Calculated properties

formula; space group; method; result
RbCd(NO2)3; R3; r2SCAN; "hole mass (in the ab plane) 1.8 m_e; hole mass (along c) 1.9 m_e"
Mg14CdZnO16; P4/mmm; r2SCAN; "hole mass (in the ab plane) 6.5 m_e; hole mass (along c) 0.57 m_e"
Nd5Tc2O12; C2/m; r2SCAN; "hole mass (at 7° from a) 4.8 m_e; hole mass (at 7° from the normal to the ab plane) 18 m_e; hole mass (along b) 19 m_e"
BaAl2P2; P21/c; r2SCAN; "hole mass (at 2° from the normal to the ab plane) 0.61 m_e; hole mass (along b) 1.3 m_e; hole mass (at 2° from a) 2.3 m_e"
Na2S2O7; P-1; r2SCAN; "hole mass (at 14° from [011]) 7.4 m_e; hole mass (at 16° from [10−1]) 11 m_e; hole mass (at 21° from [1−10]) 13 m_e"
K2ThF6; Immm; r2SCAN; "hole mass (along b) 6.7 m_e; hole mass (along c) 15 m_e; hole mass (along a) 16 m_e"
Na2TlNp3Te6; C2/m; r2SCAN+rVV10; "hole mass (along b) 0.32 m_e; hole mass (along c) 0.44 m_e"
RbNa2AcBr6; R3; r2SCAN+rVV10; "hole mass (in the ab plane) 6.7 m_e; hole mass (along c) 19 m_e"
K2PuCl6; P-1; r2SCAN+rVV10; "hole mass (at 19° from the normal to the ab plane) 3.2 m_e; hole mass (at 2° from a) 12 m_e"
Lu2Br3; C2/m; r2SCAN+rVV10; "hole mass (at 21° from [101]) 2.0 m_e; hole mass (along b) 6.5 m_e; hole mass (at 9° from [10−1]) 19 m_e"
NaLi2MnH6; R3; r2SCAN; "hole mass (in the ab plane) 5.1 m_e; hole mass (along c) 9.6 m_e"
cuspidine-type Gd4Ga2O9; -; r2SCAN; "hole mass (at 15° from the normal to the bc plane) 1.4 m_e; hole mass (at 15° from c) 8.8 m_e; hole mass (along b) 9.0 m_e"